Simulation summary

According to PET-MAD-S 1.6+D3(BJ) (machine-learned potential), LiTaRuSi (F-43m) has a lowest zone-center optical phonon frequency (negative if imaginary) of 203.0 cm-1, a direction-averaged lattice contribution to the thermal conductivity at 300 K of 19.53 W/(m·K) and a κl,avg (300 K, no isotope scattering) of 19.88 W/(m·K). According to SevenNet-l3i5 (machine-learned potential), Fe₂Si₂U (I4/mmm) (+2.25% biaxial strain parallel to (001)) has a lowest zone-center optical phonon frequency (negative if imaginary) of 92.96 cm-1. According to SevenNet-0 (machine-learned potential), As₂CaCu₂La (P3̄m1) has a lowest zone-center optical phonon frequency (negative if imaginary) of 59.01 cm-1. According to HSE06, Ca₂Ni₃ (P3̄m1) has a lowest zone-center optical phonon frequency (negative if imaginary) of 80.55 cm-1. At the r2SCAN level, I₄K₂Pb (C2/m) shows a lowest zone-center optical phonon frequency (negative if imaginary) of 35.54 cm-1. According to PBEsol, Co₂NbSi₂ (I4/mmm) has a lowest zone-center optical phonon frequency (negative if imaginary) of 151.5 cm-1. At the PBEsol level, Ca₂CdO₃ (P3̄m1) shows a lowest zone-center optical phonon frequency (negative if imaginary) of 107.3 cm-1, a direction-averaged lattice contribution to the thermal conductivity at 300 K of 7.360 W/(m·K), a κ_lat ⊥ c at 300 K of 8.479 W/(m·K), a lattice thermal conductivity κL along c at 300 K of 5.123 W/(m·K) and a κl,avg (300 K, no isotope scattering) of 7.473 W/(m·K). At the SevenNet-l3i5 (machine-learned potential) level, Au₂Cu₂Mo (P3̄m1) (in the unit cell of MoPd₂Au₂) shows a lowest zone-center optical phonon frequency (negative if imaginary) of 13.65 cm-1. According to PBEsol0, CCsFO₃Pb (P6̄m2) (+1.5% biaxial strain parallel to (0001)) has a lowest zone-center optical phonon frequency (negative if imaginary) of -45.58 cm-1. At the r2SCAN level, AgC₄InN₄ (P4̄3m) shows a lowest zone-center optical phonon frequency (negative if imaginary) of 23.36 cm-1, an ε∞ (isotropic average) of 2.177, a n∞ (orientational average) of 1.476 and a birefringence n∥ − n⊥ relative to the optic axis of 0.000. According to AM05, CaF₆NaRb₂ (Fm3̄m) (under 12 GPa) has a lowest zone-center optical phonon frequency (negative if imaginary) of -85.53 cm-1. According to PBEsol, Cs2K3NaH4Br2 (Amm2) has a lowest zone-center optical phonon frequency (negative if imaginary) of 35.02 cm-1, an ε∞ (isotropic average) of 2.604 and a n∞ (orientational average) of 1.614. According to PBEsol, PdSiV (Pnma) has a lowest zone-center optical phonon frequency (negative if imaginary) of 104.6 cm-1. At the PBEsol level, calcite-type BGaO₃ (uniaxially strained by +0.8% along [0001]) shows a lowest zone-center optical phonon frequency (negative if imaginary) of 213.1 cm-1, a direction-averaged lattice contribution to the thermal conductivity at 300 K of 15.94 W/(m·K), a κ_lat ⊥ c at 300 K of 15.68 W/(m·K), a lattice thermal conductivity κL along c at 300 K of 16.44 W/(m·K) and a κl,avg (300 K, no isotope scattering) of 16.19 W/(m·K). According to HSE06+D3, Bi2SSe2 (R-3m) has a lowest zone-center optical phonon frequency (negative if imaginary) of 37.21 cm-1. At the PET-OMat-S (machine-learned potential) level, Hf₄ScTi (Amm2) (-1.2% biaxial strain parallel to (100)) shows a lowest zone-center optical phonon frequency (negative if imaginary) of 84.92 cm-1.